Computed values

elpasolite-type Cs2KBiBr6 by r2SCAN => conventional cell volume 1683 Å³, number of atoms in the cell 40, volume per atom 42.08 Å³
TlNpVO6 (C2) by r2SCAN => unit cell volume 328.9 Å³, number of formula units Z 2
RhSnIrO6 (P42nm, tetragonal) by r2SCAN => unit-cell volume (18 atoms) 199.8 Å³, volume per atom 11.10 Å³
cubic NO2 (Im-3) by r2SCAN+D3(BJ) (remark: doubtful) => conventional cell volume (Z = 12) 455.8 Å³
Zr2Ag (I4/mmm, tetragonal) by EAM (force field) (remark: doubtful: it relaxed to a cell whose proportions differ from the given one's by over 8%) => conventional cell volume (Z = 2) 128.4 Å³
Cs2ThSnS4 (P2/m, monoclinic) by r2SCAN => volume of the unit cell 254.1 Å³, number of atoms in the cell 8
Hg3S2Se (Imm2, orthorhombic) by MACE-MPA-0 (machine-learned potential) => conventional cell volume (12 atoms) 340.5 Å³, volume per atom 28.38 Å³
CsSbSe2 (P21/c, monoclinic) by PBE => cell volume 612.0 Å³, number of atoms in the cell 16, volume per atom 38.25 Å³
Hf4InSnN2 (P-6m2) by r2SCAN+SOC => cell volume V 133.0 Å³, number of atoms in the cell 8
PtHg4 (Im-3m, cubic) by r2SCAN => conventional cell volume (Z = 2) 248.0 Å³
EuMoN2 (R-3m, rhombohedral) by PBE => cell volume (hexagonal axes, Z = 3) 147.7 Å³
CdZrF6 (Cmme, orthorhombic) by SevenNet-0+D3(BJ) (machine-learned potential) => cell volume V 415.3 Å³, number of formula units Z 4